Simulation summary

With DFT-r2SCAN, we obtain for the beta-magnesium molybdate(110) surface [C2/m, monoclinic] an E_vac − E_VBM of 7.16 eV. With DFT-r2SCAN, we obtain for the Ba2GaH2LiP2(112) surface [P-4m2, tetragonal] an E_vac − E_VBM of 3.90 eV. With DFT-r2SCAN, we obtain for the Cd3STe2(10-10) surface [P31m, trigonal] an E_vac − E_VBM of 5.64 eV. Calculations on the FeO6Sr2U(001) surface [P21/c, monoclinic] (terminated by a half layer of Sr2O2 over 2 O, from the bulk band edges) with r²SCAN+U yield an E_vac − E_VBM of 2.54 eV. Calculations on the Bi2PoSe2(0001) surface [R-3m, rhombohedral] with r²SCAN+rVV10 yield an E_vac − E_VBM of 5.89 eV. Calculations on the BeCu2Se4Si(001) surface [I-42m, tetragonal] (terminated by a half layer of Cu over 2 Se, from the bulk band edges) with DFT-r2SCAN yield an E_vac − E_VBM of 4.40 eV. With DFT-r2SCAN, we obtain for the (10-10) surface of AgPb3SiSe4Br3 [P63] an E_vac − E_VBM of 6.14 eV. With DFT-r2SCAN, we obtain for the ordered Mg0.25Zn0.75S(100) surface [P-43m, cubic] (terminated by a half layer of Zn over 2 S, from the bulk band edges) an E_vac − E_VBM of 6.11 eV. Calculations on the (010) surface of Lu2SnS5 [Imm2] with DFT-r2SCAN yield an E_vac − E_VBM of 6.86 eV. With DFT-r2SCAN, we obtain for the (110) surface of MgIn2SnN4 [Pmn21] an E_vac − E_VBM of 5.19 eV. With r²SCAN+rVV10, we obtain for the alpha-iodic acid(101) surface (terminated by O over O, from the bulk band edges) an E_vac − E_VBM of 7.58 eV. Calculations on the (112) face of potassium tetrafluoroargentate(III) [I4/mcm, tetragonal] (terminated by F over 2 F, from the bulk band edges) with DFT-r2SCAN yield an E_vac − E_VBM of 8.69 eV. Calculations on the Li2O6RuSn(100) surface [Pnn2, orthorhombic] (d_slab = 4.9 Å) with vdW-DF yield an E_vac − E_VBM of 5.92 eV. With DFT-HSE06, we obtain for the MgN2Ti(10-110) surface [R-3m, rhombohedral] (terminated by N over MgTi, from the bulk band edges) an E_vac − E_VBM of 4.67 eV. With DFT-HSE06, we obtain for the (101) surface of chalcopyrite ZnGeSb2 [I-42d] (ending in half a plane of Sb over Zn, Sb and Ge, from the bulk band edges) an E_vac − E_VBM of 4.32 eV. Calculations on the vanadium monoselenide(11-20) surface [P63/mmc, hexagonal] (terminated by Se over V, from the bulk band edges) with DFT-HSE06 yield an E_vac − E_VBM of 5.64 eV.